tetragonal CaLaBe4Si4 (space group P4/mmm)
functional: r²SCAN
formation energy per atom: -0.3 eV atom⁻¹